ZnInGaSnAs₂P₂ (P1, No. 1) by r2SCAN+rVV10 → volume of the conventional unit cell 189.9 Å³, number of atoms in the cell 8
monoclinic copper germanium sulphide by revPBE+D3 → volume of the unit cell (Z = 4) 426.5 Å³